Ni₆ZrHf in P6₃/mmc, hexagonal by DFT (r2SCAN) -> hafnium 5d density of states at the Fermi energy per eV per hafnium atom 0.098, zirconium 4d density of states at the Fermi energy per eV per zirconium atom 0.13, nickel 3d density of states at the Fermi energy per eV per nickel atom 0.12